Compound, Space group, Functional, Result
La2CoSnO6, P21/c, r2SCAN+U+rVV10, cell volume V (20 atoms) 260.0 Å³
Th5Ru19P12, P-62m, DFT (r2SCAN), cell volume 550.4 Å³; number of atoms in the cell 36
NaSr4B3N6, Im-3m, SG4, unit-cell volume (28 atoms) 421.2 Å³
VMoPd4, P4/mmm, DFT (r2SCAN), volume of the conventional unit cell 87.80 Å³; number of atoms in the cell 6; volume per atom 14.63 Å³